With r2SCAN, we obtain for HfPd$_{2}$O$_{6}$ in Pmn2$_{1}$, no. 31 a magnetic moment of 0.00 μB/atom. Calculations on La$_{3}$CaSb$_{4}$ in Pm$\bar{3}$m, no. 221 with r2SCAN+rVV10 yield an interband imaginary permittivity ε″ at 0.5 eV of 19, an interband imaginary permittivity ε″ at 0.75 eV of 14, an interband imaginary permittivity ε″ at 1 eV of 11, an interband imaginary permittivity ε″ at 1.25 eV of 7.9, an interband imaginary permittivity ε″ at 1.5 eV of 6.9 and an interband imaginary permittivity ε″ at 2 eV of 6.7. With r2SCAN, we obtain for Ga$_{2}$CoZr$_{3}$Hf$_{3}$ in P$\bar{6}$2m, no. 189 an average partial charge on hafnium by Bader partitioning of 0.85 e, an average partial charge on zirconium by Bader partitioning of 1.00 e, an average partial charge on cobalt by Bader partitioning of -2.23 e and an average partial charge on gallium by Bader partitioning of -1.66 e. With HSE06, we obtain for In$_{2}$YbP$_{2}$ in R$\bar{3}$m, no. 166 a computed smallest direct gap of 0.80 eV, a computed E$_{g}$ (with SOC) of 0.45 eV and a computed spin-orbit-corrected direct band-gap energy of 0.71 eV. With HSE06, we obtain for a La vacancy (V$_{\mathrm{La}}$) in amorphous La$_{2}$Si$_{2}$O$_{7}$ (remark: this method failed its lab check; a learned potential made the glass) a σ of ε(-1/-2) − E$_{VBM}$ over sites of 0.45 eV, a σ of ε(-2/-3) − E$_{VBM}$ over sites of 0.31 eV and a σ of ε(-1/-3) − E$_{VBM}$ over sites of 0.32 eV. Calculations on Pt$_{3}$PdCa$_{4}$ in P4/mmm, no. 123 with r2SCAN yield a spectral width of the indefinite-permittivity range of 0.00 eV and a mean imaginary part of the interband dielectric function from 800 to 2500 nm of 50. With r2SCAN, we obtain for Sc$_{6}$AsS$_{3}$ in P2$_{1}$/m, no. 11 a plasma energy ħω_p of 1.68 eV, an rms Fermi velocity ⟨v_F²⟩^(1/2) of 1.91 ×10⁵ m/s, a product of resistivity and mean free path of 35.4 ×10⁻¹⁶ Ω m², a minimum plasma frequency of 1.54 eV, an ω$_{p}$,max of 1.83 eV and a ρλ product along the best axis of 32.8 ×10⁻¹⁶ Ω m². Calculations on germanium dioxide in I$\bar{4}$m2, no. 119 with r2SCAN yield a largest linear electro-optic coefficient of 2.03 pm/V, a (n³r)_max of 8.02 pm/V and a largest n³r divided by the dielectric constant along the field of 1.75 pm/V. Calculations on A15 Cr3Ga in Pm-3n with vdW-DF-cx yield a magnetic moment of 0.00 μB/atom. Calculations on Al$_{2}$PSb in R$\bar{3}$m, no. 166 with PBEsol yield a near-Fermi-level density of states (DOS, window half-width ≈ 0.4 eV) of 0.362 states/eV per atom. Calculations on Zr2Al3C4 in P63/mmc with r2SCAN yield a bulk modulus B$_{0}$ of 201 GPa. In experiments on Zr2Al3C4 (P63mc), the bulk modulus is 195 GPa (ceramic). Calculations on C$_{4}$H$_{12}$CaO$_{10}$ in P$\bar{1}$, no. 2 with r2SCAN+rVV10 yield a shear modulus of elasticity of 12.1 GPa, a Young's modulus of 32.8 GPa, a transverse contraction ratio of 0.36, a calculated density of 1.87 g/cc, a bulk modulus −V(∂P/∂V) of 34.7 GPa and an elastic anisotropy index Aᵁ of 3.5.